Compound, Space group, Case, Theory, Remark, Result
La2RhGa5, #63, -, DFT-r2SCAN, -, partial DOS of La 5d states at EF per eV and La atom 0.38; partial DOS of La 4f states at EF per eV and La atom 0.084; partial DOS of Rh 4d states at EF per eV and Rh atom 0.35; partial DOS of Ga 4s states at EF per eV and Ga atom 0.038; partial DOS of Ga 4p states at EF per eV and Ga atom 0.20
Be2TeO, #65, -, mBJ, doubtful, me* 0.38 m_0
CaYPdGa, Amm2, -, DFT-r2SCAN, -, interband part of Im ε(ω) at a photon energy of 0.5 eV 61; interband part of Im ε(ω) at a photon energy of 0.75 eV 47; interband part of Im ε(ω) at a photon energy of 1 eV 41; interband part of Im ε(ω) at a photon energy of 1.25 eV 30; interband part of Im ε(ω) at a photon energy of 1.5 eV 18; interband part of Im ε(ω) at a photon energy of 2 eV 12
LiGaBr4, P21/c, -, r2SCAN+rVV10, -, elastic stiffness C44 8.7 GPa; elastic stiffness C55 10.0 GPa; elastic stiffness C66 7.0 GPa; elastic stiffness C15 2.6 GPa; elastic stiffness C25 -1.0 GPa; elastic stiffness C35 0.6 GPa
HfAl2Si, #139, -, DFT-r2SCAN, -, "density of states N(E) averaged over approximately EF ± 0.2 eV 0.348 states/eV per atom; average Fermi velocity 6.375 10⁵ m/s; unscreened plasma energy averaged over polarisation directions 5.255 eV; ħω_p,ab 4.978 eV; intraband plasma energy for polarisation parallel to the c axis 5.768 eV; ρ0λ averaged over transport directions 12.85 10⁻¹⁶ Ω m²"
Y2NbPt4Ge3, #115, -, DFT-r2SCAN, -, average net Bader charge per Y atom 1.82 e; average net Bader charge per Nb atom 1.31 e; average net Bader charge per Pt atom -1.32 e; average net Bader charge per Ge atom 0.11 e
orthorhombic YF3(010) on a cubic SnTe(110) substrate, -, -, r2SCAN+rVV10 with HSE06 band edges, -, valence band discontinuity ΔEv (positive if higher in YF3) -6.21 eV; conduction band discontinuity ΔEc (positive if higher in YF3) 3.85 eV
magnesium silicon diphosphide (MgSiP2), #33, "Mn_Mg, at the allowed chemical potentials that minimize its formation energy", r2SCAN with HSE06 band edges, further charges may be stable, formation energy at the VBM for charge state -1 2.49 eV; formation energy at the VBM for charge state -2 5.50 eV
antifluorite dirubidium selenide(111), -, "outermost layer Rb, subsurface Se", r2SCAN+rVV10, -, "Rb surface-atom displacement along the outward normal, referenced to the slab center 0.00 angstrom"
Sr3Al2Si2, #71, -, DFT-r2SCAN, -, maximum phonon energy 50 meV
Sc3Ag2In3, #189, -, DFT-r2SCAN, -, bandwidth of hyperbolic dispersion 0.00 eV; absorptive part ε2 of the interband dielectric function averaged from 800 to 2500 nm 34
Hf2Fe, #140, -, DFT-r2SCAN, -, density of electronic states at εF 0.84 per eV per atom